Simulation summary

Nb2CaSe6 (P4_2/mnm, tetragonal) | GGA-PBE | unit cell volume (Z = 2): 489.8 Å³
rock-salt zinc(II) selenide | r²SCAN | volume of the conventional unit cell: 150.4 Å³ | number of formula units Z: 4 | volume per atom: 18.80 Å³
Rh15Pt9Sn4 (C2/m) | r²SCAN | cell volume: 841.1 Å³ | number of formula units Z: 2 | volume per atom: 15.02 Å³
Al8Ta3Y (R3m, rhombohedral) | GGA-PBEsol | conventional cell volume (hexagonal axes): 592.8 Å³ | number of atoms in the cell: 36
SnBa4SiS8 (Pm, monoclinic) | r2SCAN+SOC | conventional cell volume: 402.5 Å³ | number of formula units Z: 1
InScO3 (C2/m, monoclinic) | GGA-PBE | cell volume: 261.2 Å³ | number of formula units Z: 4
WNdLaO6 (I4_1cd, tetragonal) | r²SCAN | cell volume (Z = 8): 1056 Å³
TaVN2 (Imm2, orthorhombic) | r²SCAN | unit cell volume: 77.76 Å³ | number of formula units Z: 2
AgSrSb (P6_3/mmc, hexagonal) | r2SCAN+rVV10 | cell volume V: 168.1 Å³ | number of formula units Z: 2
TiZrSi2 (P2/m, monoclinic) | optB86b-vdW | cell volume: 64.77 Å³ | number of formula units Z: 1 | volume per atom: 16.19 Å³
In2CoFeTi4 (P-1, triclinic) | PET-OMat-S (machine-learned potential) | unit-cell volume: 270.4 Å³ | number of atoms in the cell: 16 | volume per atom: 16.90 Å³
Cd3S2Se (P-3m1) | MACE-MPA-0 (machine-learned potential) | unit cell volume (6 atoms): 130.8 Å³
Ta2MoGa2 (P4/mbm) | r²SCAN | unit cell volume: 159.8 Å³ | number of atoms in the cell: 10
La2PbBr2 (P-3m1, trigonal) | r2SCAN+rVV10 | cell volume: 175.8 Å³ | number of formula units Z: 1 | volume per atom: 35.16 Å³
In5Cu2Sr (C2/m, monoclinic) | LDA | volume of the conventional unit cell: 346.9 Å³ | number of formula units Z: 2 | volume per atom: 21.68 Å³
ZrW2 (Fd-3m) | GGA-PBEsol | unit cell volume: 436.0 Å³ | number of formula units Z: 8
InCl (Cmcm) | PET-MAD-S 1.6 (machine-learned potential) | volume of the conventional unit cell (8 atoms): 233.6 Å³ | volume per atom: 29.20 Å³
AuFeTe4 (C2/m, monoclinic) | r2SCAN+rVV10 | unit cell volume: 305.9 Å³ | number of formula units Z: 2
ZnK4AsP (R3m, rhombohedral) | MACE-MPA-0 (machine-learned potential) | unit-cell volume (hexagonal axes, 21 atoms): 750.3 Å³
Ga3O3N (P6_3/m, hexagonal) | HSE | unit-cell volume (14 atoms): 182.8 Å³ | volume per atom: 13.06 Å³
BaLaScHfO6 (R3) | r2SCAN+D3(BJ) | conventional cell volume (hexagonal axes, Z = 3): 450.9 Å³
Bi2MgCaNa2 (Pmc2_1, orthorhombic) | r2SCAN+rVV10 | unit cell volume: 348.5 Å³ | number of formula units Z: 2 | volume per atom: 29.04 Å³
Zn2Pd5Si (Pbam, orthorhombic) | PET-OMAD-S (machine-learned potential) | cell volume V (Z = 2): 221.3 Å³ | volume per atom: 13.83 Å³
Ir4InAgO8 (F-43m, cubic) | SevenNet-0 (machine-learned potential) | unit cell volume (56 atoms): 740.5 Å³ | volume per atom: 13.22 Å³
griceite (lithium fluoride) | r²SCAN | cell volume V (8 atoms): 63.53 Å³
skutterudite cobalt triarsenide | LDA | unit-cell volume (Z = 8): 529.3 Å³
Al3InSb4 (R3m, rhombohedral) | GGA-PBE | unit-cell volume (hexagonal axes): 759.2 Å³ | number of formula units Z: 3
Al2Hg2Sr (I4/mmm, tetragonal) | MACE-MPA-0 (machine-learned potential) | cell volume V (10 atoms): 241.5 Å³ | volume per atom: 24.15 Å³
AlMgNS (P4/mmm, tetragonal) | PET-OMat-S+D3(BJ) (machine-learned potential) | cell volume: 50.21 Å³ | number of formula units Z: 1 | volume per atom: 12.55 Å³
Au3RbS2 (P-3m1, trigonal) | r²SCAN | unit cell volume: 169.1 Å³ | number of formula units Z: 1 | volume per atom: 28.19 Å³
MoSi2-type AlAu2 | rev-vdW-DF2 | cell volume (6 atoms): 99.41 Å³
Pd3Sc (Fm-3m, cubic) | r2SCAN+rVV10 | unit cell volume: 253.4 Å³ | number of formula units Z: 4